Calculated properties

We ran PET-OMat-S (machine-learned potential) on Mn2C (I4/mcm) and found that its lowest q = 0 optical phonon frequency ν$_{opt}$ (minus sign if imaginary) is 42.77 cm-1.
When Pd$_{4}$Pt$_{4}$Ga (I4/mmm) is calculated with r²SCAN, the Ga quadrupolar coupling constant C$_{Q}$ (absolute value) is 4.52 MHz and the position of the highest-frequency peak in the gallium NQR spectrum is 2.26 MHz.
We ran r2SCAN+rVV10 on Ba3ScAs3 (P21/c) and found that its shortest Sc–As distance is 2.61 angstrom and its shortest Ba–As distance is 3.16 angstrom.
We ran r²SCAN on the (103) surface of Ba2NbO4 (I4/mmm) (ending in O over O and Ba and, on the other side, ending in O over Ba) and found that its average surface energy is 1.00 J/m2 and its mean direction-averaged surface stress (tensile positive) is -0.5 N/m.
When Ba$_{3}$IrO$_{5}$ (Pnnm) is calculated with r²SCAN, the average volume per atom is 16.7 A^3/atom.
When LaMg$_{2}$Au$_{4}$In (R$\bar{3}$m) is calculated with r²SCAN, the ε$_{2}$^inter(0.5 eV) is 89, the ε$_{2}$^inter(0.75 eV) is 53, the ε$_{2}$^inter(1 eV) is 43, the ε$_{2}$^inter(1.25 eV) is 29, the ε$_{2}$^inter(1.5 eV) is 20 and the ε$_{2}$^inter(2 eV) is 23.
We ran r²SCAN on B20 NiSi (P213) (+2.4% uniaxial strain along [001]) and found that its lowest q = 0 optical phonon frequency ν$_{opt}$ (minus sign if imaginary) is 97.60 cm-1.
We ran r²SCAN on ilmenite-type ZnSnO$_{3}$ and found that its number of 3d electrons per zinc atom in filled states is 10, its normalized first moment of the occupied Zn 3d projected density of states about the VBM is -3.94 eV, its number of 5s electrons per tin atom in filled states is 0.7, its normalized first moment of the occupied Sn 5s projected density of states about the VBM is -6.21 eV, its number of 5p electrons per tin atom in filled states is 0.9 and its normalized first moment of the occupied Sn 5p projected density of states about the VBM is -3.68 eV.
We ran r²SCAN on Li2BeSiO4 (Pc) (at 600 K) and found that its single-grain lattice thermal conductivity κ$_{l}$ (a axis, 100 nm grain) is 8.8 W/m-K, its lattice thermal conductivity κ$_{L}$ of an individual 100 nm crystallite along the b axis is 7.9 W/m-K and its c-axis κ$_{ph}$ within one 100 nm crystallite is 8.8 W/m-K.
When TeO$_{2}$ (Cmc2$_{1}$) is calculated with r2SCAN+rVV10, the formation energy is -0.94 eV/atom. Experiment gives TeO2 (P41212) a formation enthalpy of -77.69 kcal/mol (298 K).
We ran PBEsol on ordered ZnTe$_{0.5}$Se$_{0.5}$ (Cm) ((001) biaxial strain, ε = +2.4%) (remark: doubtful) and found that its total (electronic + ionic) dielectric constant is 9.8.
When iron-cobalt-scandium glass (69 at.% Fe, 16 at.% Co and 15 at.% Sc) is calculated with r²SCAN (remark: a learned potential made the glass), the mass per unit volume is 6.795 g/cc, the average coordination number is 12.53, the avg. bond length is 2.662 angstrom and the formation energy relative to the pure elements is 0.034 eV/atom.